First-principles data

| Crystal | Space group | Theory | Remark | Magnetic moment per formula unit [μB] |
|---|---|---|---|---|
| Sr3SiO | Pnma, orthorhombic | r²SCAN+rVV10 | - | 0.00 |
| Cr2InGaO8 | Imm2 | r²SCAN+rVV10 | another spin order may be lower | 2.00 |
| PaUO5 | Pmma, orthorhombic | r²SCAN+rVV10 | - | 0.00 |
| LaYRh6H2 | Fm-3m, cubic | r²SCAN | - | 0.00 |
| AlGeO3 | P-31m, trigonal | r²SCAN | - | 0.00 |
| FeCo4Ni | P4/mmm, tetragonal | r²SCAN | - | 11.03 |
| Ba3Pd4As4 | Pmmm, orthorhombic | r²SCAN | - | 0.00 |
| Ra2MgCl6 | Fm-3m, cubic | r²SCAN0 | - | 0.00 |
| rock-salt TaC | Fm-3m | r²SCAN+rVV10 | - | 0.00 |
| La7LuTa8O8N16 | Cm, monoclinic | HSE | - | 0.00 |
| LaNiC2 | Amm2, orthorhombic | optB86b-vdW | - | 0.00 |
| Bi2WO4(TeO3)2 | C2/c, monoclinic | r²SCAN+rVV10 | - | 0.00 |